DFT results

With r²SCAN+U, we obtain for Rb2Mn(SO4)2·6H2O in P21/c an average spin moment per Mn atom including induced moments of 5 μB.

Calculations on SrFeOS in P21/m with DFT-r2SCAN yield an average spin moment per Fe atom including induced moments of 4 μB.

With DFT-r2SCAN, we obtain for tetragonal V2CrPtN in No. 123 an average spin moment per V atom including induced moments of 1.23 μB and an average spin moment per Cr atom including induced moments of 2.51 μB.

With r²SCAN+rVV10, we obtain for GdPdBi in F-43m an average spin moment per Gd atom including induced moments of 7 μB.